Simulation summary

Within DFT-LDA, hexagonal Al3Mn6TiAs3 [P-6m2] (remark: another spin order may be lower) is found to have a net magnetic moment of 10.82 μB/formula unit.

Within GGA-PBEsol, LiIrF6 [R-3] (remark: other calculations of this phase find no net moment) is found to have a net magnetic moment of 2.0 μB/formula unit.

Within r2SCAN+rVV10, tetragonal YLuSb2 [P4/mmm] is found to have a net magnetic moment of 0.00 μB/formula unit.

Within r²SCAN, tetragonal AlKSiS4 [P4/nbm] is found to have a net magnetic moment of 0.00 μB/formula unit.

Within r²SCAN, cubic WTa2Ti [F-43m] is found to have a net magnetic moment of 0.00 μB/formula unit.

monoclinic SnGeS3 [Cc] was studied in r2SCAN+rVV10, where its net magnetic moment equals 0.00 μB/formula unit.

Within r2SCAN+D4, orthorhombic MoWS4 [Pmma] is found to have a net magnetic moment of 0.00 μB/formula unit.

Within HSE, cubic AlSr2SbO6 [Fm-3m] is found to have a net magnetic moment of 0.00 μB/formula unit.

rhombohedral SnRu3La2 [R-3m] was studied in GGA-PBEsol, where its net magnetic moment equals 0.00 μB/formula unit.

Within r²SCAN, cubic distrontium germanide [Fm-3m] is found to have a net magnetic moment of 0.00 μB/formula unit.

Within HSE, cubic Ta2Mn2O7 [Fd-3m] (remark: not the ground state) is found to have a net magnetic moment of 10.00 μB/formula unit.

Within r²SCAN, hexagonal RbZnCO3F [P-6] is found to have a net magnetic moment of 0.00 μB/formula unit.

fluorite-type PtGa2 [Fm-3m] was studied in r²SCAN, where its net magnetic moment equals 0.00 μB/formula unit.

Within HSE, Ca2PbSnTe4 [R-3m] is found to have a net magnetic moment of 0.00 μB/formula unit.

monoclinic V5MnO6 [C2/m] was studied in r2SCAN+U, where its net magnetic moment equals 2.00 μB/formula unit.

InLiSi2O6 clinopyroxene was studied in r²SCAN, where its net magnetic moment equals 0.00 μB/formula unit.

tetragonal Sn4Cd8TiGe3P16 [I-4] was studied in r2SCANh, where its net magnetic moment equals 0.00 μB/formula unit.

cubic Ag3SeO4F [P-43m] was studied in r²SCAN, where its net magnetic moment equals 0.00 μB/formula unit.

Within r²SCAN, monoclinic Cr2CoSe4 [C2/m] is found to have a net magnetic moment of 0.00 μB/formula unit.

Within r2SCAN+rVV10, trigonal Sn2AlAgEu2 [P3m1] (remark: the magnetic order is undecided) is found to have a net magnetic moment of 14.07 μB/formula unit.

Within r2SCAN+rVV10, Hg3Ga2Te5Br2 [C2] is found to have a net magnetic moment of 0.00 μB/formula unit.

monoclinic V2AsSe [P21/m] was studied in GGA-PBEsol, where its net magnetic moment equals 0.00 μB/formula unit.

Within HSE12, MnN [I4/mmm] is found to have a net magnetic moment of 0.00 μB/formula unit.

Sc2NiGa3 [Cm] was studied in r²SCAN, where its net magnetic moment equals 0.00 μB/formula unit.